Ga2InAg3S6 (space group C2/m); PBE0 (remark: doubtful: it includes the strain energy of another functional's geometry); enthalpy of mixing ΔH_mix from the R-3m end members AgGaS2 and AgInS2: 8.173 meV atom⁻¹